DFT results

HSE06 run on MnPt4Cd3 (#47) finished: conventional cell volume = 133.2 Å³, number of atoms in the cell = 8
r2SCAN run on Al2Ge (P4/nmm) finished: conventional cell volume (6 atoms) = 103.4 Å³
PBEsol run on D022 NbAl3 finished: conventional cell volume (8 atoms) = 125.2 Å³, volume per atom = 15.65 Å³
r2SCAN run on HoNiSb2 (#129) finished: conventional cell volume (8 atoms) = 175.0 Å³
PET-OMat-S (machine-learned potential) run on In8NP7 (P-4m2) finished: conventional cell volume (16 atoms) = 398.4 Å³
r²SCAN+rVV10 run on β-TeO2 (#61) finished: conventional cell volume = 365.5 Å³, number of formula units Z = 8
r2SCAN run on Ba4Al2Ge2AsP (#6) finished: conventional cell volume = 335.1 Å³, number of atoms in the cell = 10
r2SCAN run on AuSc7In8F48 (#148) finished: conventional cell volume (hexagonal axes) = 2876 Å³, number of atoms in the cell = 192
r2SCAN run on CuSiO (#21) finished: conventional cell volume (144 atoms) = 1973 Å³, volume per atom = 13.70 Å³
r2SCAN run on RbN2 (Immm) finished: conventional cell volume (Z = 2) = 138.8 Å³
r²SCAN+rVV10 run on RbPuSeS (R3m) finished: conventional cell volume (hexagonal axes) = 362.6 Å³, number of atoms in the cell = 12, volume per atom = 30.22 Å³
HSE06 run on WGa (Cmcm) finished: conventional cell volume = 121.2 Å³, number of atoms in the cell = 8
PBEsol run on YNbSe4 (#88) finished: conventional cell volume = 607.7 Å³, number of atoms in the cell = 24
optB86b-vdW run on open-framework Si (Si24) (Cmcm) finished: conventional cell volume = 523.4 Å³, number of atoms in the cell = 24
rev-vdW-DF2 run on GeSb2Te4 (#160) finished: conventional cell volume (hexagonal axes, Z = 3) = 665.4 Å³, volume per atom = 31.69 Å³
r2SCAN run on Sr3CaTi4O12 (#6) finished: conventional cell volume = 235.8 Å³, number of formula units Z = 1